Simulation summary

1. C$_{9}$H$_{21}$CuIN$_{3}$ (P-1, no. 2): r²SCAN+rVV10 conduction-band density-of-states effective mass 3.0 mₑ, N$_{C}$ (300 K) 1.3e+20 cm^-3, splitting between the lowest and second-lowest conduction bands 0.05 eV, m$_{h}$* 45 mₑ, hole DOS effective mass 15 mₑ, valence-band effective DOS at 300 K 1.4e+21 cm^-3
2. ThNBr (P4/nmm), C on N's site, in the growth that favours it most: r²SCAN+rVV10 with HSE06 band edges (remark: further charges may be stable) ΔE$_{f}$(q = +3) with the Fermi energy at the VBM -3.32 eV, ΔE$_{f}$(q = +2) with the Fermi energy at the VBM -1.50 eV, ΔE$_{f}$(q = +1) with the Fermi energy at the VBM 0.65 eV, ΔE$_{f}$(q = 0) with the Fermi energy at the VBM 1.61 eV, ΔE$_{f}$(q = -1) with the Fermi energy at the VBM 2.99 eV
3. Co3Ir (Pmmn): r2SCAN meta-GGA volume-normalised absorption cross-section of a small spherical particle in water over 400–700 nm 8.7 μm²/μm³, volume-normalised absorption cross-section of a small spherical particle in water over 700–1350 nm 3.2 μm²/μm³
4. YZn$_{3}$ (Cmcm, no. 63): r2SCAN meta-GGA reflectance at a wavelength of 450 nm 54 %, reflectance at a wavelength of 550 nm 62 %, reflectance at a wavelength of 633 nm 66 %, reflectance at a wavelength of 650 nm 67 %
5. K$_{5}$Ti$_{6}$Te$_{12}$ (Cm, no. 8): PBEsol+DMFT at 600 K with a fixed double counting, paramagnetic DMFT spectral gap in the paramagnetic state 0.0 eV, DMFT mass enhancement 1.67, Sommerfeld coefficient γ per formula unit from DMFT 116.7 mJ/(mol K²), largest unscreened (instantaneous) local moment along one axis within DMFT 1.64 Bohr magnetons, largest persistent on-site moment along one axis in the paramagnetic DMFT solution 0.61 Bohr magnetons
6. LaF$_{3}$ (P6$_{3}$/mmc, no. 194): HSE06+D3 calculated smallest direct gap 9.57 eV, calculated density 6.03 g/cm³, decomposition energy ΔE$_{d}$ (compound minus competing phases) 21 meV per atom [experimental value: LaF3 (P-3c1): band gap 9.7 eV, density 5.941 g/cm³ (single crystal)]
7. CaY3Ag4 (P4/mmm): r2SCAN meta-GGA shortest Y–Ag distance 3.09 Å, shortest Ca–Ag distance 3.25 Å
8. PKU-5 (Al4B6O15): r2SCAN meta-GGA (remark: without LO-TO splitting) top zone-centre optical mode 1421 cm^-1